DFT results

Within DFT (r2SCAN), Mg4NiGa3 [Pmm2] is found to have an interband imaginary permittivity ε″ at 3 eV of 17 and an interband imaginary permittivity ε″ at 5 eV of 3.5.